Compound; Symmetry; Case; Functional; Remark; Result
3C-SiC; F-43m; interstitial Mg; DFT-HSE06; further charges may be stable; "transition level above valence band (+2/+1) 2.06 eV; transition level below conduction band (+2/+1) 0.17 eV; transition level below conduction band (+1/0) 0.04 eV"
ordered Mg0.75Zn0.25S; P-43m; S-on-Zn antisite (SZn); DFT-HSE06; -; "transition level above valence band (+3/+2) 0.08 eV; transition level below conduction band (+3/+2) 4.02 eV; transition level above valence band (+2/+1) 0.31 eV; transition level below conduction band (+2/+1) 3.79 eV; transition level above valence band (+1/0) 0.94 eV; transition level below conduction band (+1/0) 3.16 eV"
scheelite-type CaMoO4; -; Ca-site Li (LiCa); r2SCAN with HSE06 band edges; -; "transition level above valence band (+1/0) 0.92 eV; transition level below conduction band (+1/0) 3.97 eV; transition level above valence band (0/-1) 0.94 eV; transition level below conduction band (0/-1) 3.94 eV"
CuInZrSe3; Cmcm; Cu-on-Zr antisite (CuZr); DD-RSH-CAM; further charges may be stable; "transition level above valence band (0/-1) 0.00 eV; transition level below conduction band (0/-1) 0.70 eV; transition level above valence band (-1/-2) 0.00 eV; transition level below conduction band (-1/-2) 0.70 eV; transition level above valence band (-2/-3) 0.00 eV; transition level below conduction band (-2/-3) 0.70 eV"
bixbyite In2O3; -; Mg–Hf defect pair (MgIn–HfIn); DFT-HSE06; -; "transition level above valence band (+1/0) 0.41 eV; transition level below conduction band (+1/0) 2.20 eV"
La3SbS6; Cmc21; Sn on Sb's site; DD-RSH-CAM; -; "transition level above valence band (+1/-1) 1.15 eV; transition level below conduction band (+1/-1) 1.03 eV"
Ga2AlN3; Imm2; H in an interstitial position (H_{i}); DFT-HSE06; -; "transition level above valence band (+1/-1) 2.85 eV; transition level below conduction band (+1/-1) 0.92 eV"
ordered Mg0.8Cd0.2S; I-4m2; Mg-site Al (AlMg), site 4e at 0 0 0.4; r2SCAN with HSE06 band edges; -; "transition level above valence band (+1/0) 3.65 eV; transition level below conduction band (+1/0) 0.09 eV"
ordered Mg0.5Hg0.5Se; P-4m2; Hg-site Li (LiHg); r2SCAN+rVV10 with HSE06 band edges; -; "transition level above valence band (+1/-1) 0.22 eV; transition level below conduction band (+1/-1) 1.29 eV"
amorphous La18.18Hf18.18O63.64 (at.%); -; Na in an interstitial position (Na_{i}), mean over sites; DFT-r2SCAN; "the same calculation in HSE06 failed its lab check; a learned potential made the glass"; transition level above valence band (+1/0) 3.71 eV
La2MoO6; I41/acd; La-site Pm (PmLa); r2SCAN with HSE06 band edges; "further charges may be stable; 4f levels left out"; "transition level above valence band (+2/0) 0.64 eV; transition level below conduction band (+2/0) 3.36 eV"
sulvanite Cu3NbTe4; P-43m; Nb-site vanadium; DFT-HSE06; -; "transition level above valence band (0/-1) 0.88 eV; transition level below conduction band (0/-1) 0.64 eV; transition level above valence band (-1/-2) 1.47 eV; transition level below conduction band (-1/-2) 0.06 eV"